{"compound": "LaReSi", "space_group": "P4/nmm", "method": "DFT-r2SCAN", "magnetic moment [μB per formula unit]": 0.00}